Simulation summary

Compound, Space group, Functional, Result
intermetallic Sc₃Ni₇Al₂, R-3m, r2SCAN, Al-site Vzz -2.35 ×10²¹ V/m²; EFG asymmetry (Al) 0.00; magnitude of CQ(Al) 8.32 MHz; highest Al NQR frequency 2.50 MHz
AgCu2Br6, C2/c, r²SCAN+U+rVV10, worst-axis ρ0λ 160 ×10⁻¹⁶ Ω m²; degree of transport spin polarisation -99 %